| Formula | Symmetry | Case | Theory | Result |
|---|---|---|---|---|
| AlFeGa2Ir2Zr3 | Cm | - | DFT (r2SCAN) | log-log slope of magnetic moment versus volume 1.59; bulk modulus of elasticity 158 GPa |
| FeAs4 | C2/m | at 600 K | DFT (r2SCAN) | lattice thermal conductivity along the a axis 12 W/mK; phonon thermal conductivity along b 13 W/mK; phonon thermal conductivity parallel to c 9.6 W/mK |
| Zr5Sn2C3 | R-3m | - | DFT (r2SCAN) | CIELAB lightness L* 76; CIELAB a* (+ red, − green) -2; b* value 4; C* value in CIELAB color space 4 |
| ScHf2Zn9 | R-3m | - | DFT (r2SCAN) | DOS at EF 0.47 per eV per atom |
| O12TeY6 | R-3 | (0001) surface plane, outermost layer 3 O, subsurface 3 O and 3 Y | DFT (r2SCAN) | occupied surface-state level above the bulk VBM 0.25 eV; mean of the two principal surface stresses (tension positive) 2.3 N/m |
| Al4Cu4S4SeTe3 | Pm | - | PET-MAD-S 1.6 (machine-learned potential) | vt (polycrystal) 2.483 km/s; θD from elastic constants 295.2 K |
| Ta2W5 | C2/m | - | DFT (PBEsol) | cell volume per atom 16.2 Å³ per atom |
| Ba2Se3 | P-1 | - | DFT-LDA | heat of formation -1.66 eV atom⁻¹ |